Calculated properties

Conduction-band electrons in high-pressure clinoenstatite (MgSiO3) was studied in r²SCAN + spin-orbit coupling, where its Seebeck coefficient at 300 K (doping 1e+18 per cm³) equals -384 μV/K, its Seebeck coefficient at 300 K (doping 1e+19 per cm³) equals -195 μV/K and its Seebeck coefficient at 300 K (doping 1e+20 per cm³) equals -59 μV/K.
Within CHGNet 0.3.0 (machine-learned potential), W8Hg (I4/mmm) (+3.6% uniaxial strain along [001]) is found to have a lowest optical phonon at the zone centre (negative if imaginary) of 57.16 cm⁻¹.
Within EV93, karrooite (MgTi2O5) (No. 63) (+3.6% shear strain between [010] and [100]) is found to have a theoretical smallest direct gap of 3.001 eV. In the lab, unstrained MgTi2O5 (pseudobrookite, Cmcm) shows a band gap of 3.4 eV.
Within GGA-PBEsol, monoclinic YLu3Sb2Se2 (No. 8) (on the lattice of YLu3Sb2Te2) is found to have a density of states within about 0.2 eV of the Fermi level of 0.434 states/eV per atom.
Within r2SCAN meta-GGA, the (001) surface of Ca2Fe7O11 (C2/m) (ending in half a plane of O over Fe and O) is found to have a moment within spheres of topmost atoms (Fe) of 3.42 μB.
orthorhombic CsNaTiO3 (No. 63) was studied in r2SCAN meta-GGA, where its distance to the next valence band equals 0.04 eV.
tetragonal CaAl2Se4 (No. 97) was studied in r²SCAN+rVV10 shifted to the HSE06 gap, where its refractive index at 589 nm (across c) equals 2.45 and its refractive index at 589 nm (along c) equals 2.57.
C12H23PSe (P-1) was studied in r²SCAN+rVV10 shifted to the HSE06 gap, where its refractive index at long wavelengths equals 1.72, its electronic permittivity equals 2.96, its refractive index at 589 nm equals 1.74, its birefringence at long wavelengths equals 0.099, its birefringence at 589 nm equals 0.110 and its Abbe number equals 42.